WC-type molybdenum phosphide | DFT (r2SCAN) | cell volume (Z = 1) 28.83 Å³ | volume per atom 14.41 Å³
MgTlO6I (space group P312) | MACE-MPA-0 (machine-learned potential) | unit cell volume (9 atoms) 114.9 Å³
lanthanum yttrium oxide (space group Cm) | DFT (LDA) | unit cell volume (Z = 6) 439.7 Å³
BaCuTeF (space group P4/nmm) | DFT-PBEsol | cell volume (8 atoms) 176.2 Å³ | volume per atom 22.03 Å³
NSn2Y4 (space group I4/mmm) | r²SCAN+SOC | volume of the unit cell (14 atoms) 351.6 Å³ | volume per atom 25.11 Å³
Ca2CdPt2 (space group Immm) | hybrid DFT (HSE06) | volume of the conventional unit cell 225.7 Å³ | number of atoms in the cell 10 | volume per atom 22.57 Å³
As2GaInTe2Zn2 (space group Pm) | r²SCAN+rVV10 | conventional cell volume 212.9 Å³ | number of atoms in the cell 8
BGaSb2 (space group P-4m2) | SevenNet-0+D3(BJ) (machine-learned potential) | unit cell volume (4 atoms) 89.08 Å³
AuCdCuSiTe4 (space group I-4) | hybrid DFT (HSE06) | unit cell volume (Z = 2) 472.0 Å³
AgCa2CuS4 (space group C2/m) | PET-OMAD-S (machine-learned potential) | cell volume V 325.8 Å³ | number of formula units Z 2
Bi2PdRhSr2 (space group Ibam) | r²SCAN+rVV10 | unit cell volume 654.7 Å³ | number of formula units Z 4 | volume per atom 27.28 Å³
Cd3HgS2Te2 (space group P3m1) | AM05 | cell volume V 238.7 Å³ | number of formula units Z 1
Sb4SeTe5 (space group P2/m) | PET-OMat-S+D3(BJ) (machine-learned potential) | unit cell volume 308.6 Å³ | number of formula units Z 1
Mg3SeTe2 (space group Cm) | DFT (r2SCAN) | cell volume (12 atoms) 372.0 Å³
Mg5Rh6V (space group Cmmm) | N12 | conventional cell volume (Z = 2) 344.7 Å³
Hg3Se4Tl2 (space group C2/c) | r²SCAN+rVV10 | unit cell volume (Z = 4) 1006 Å³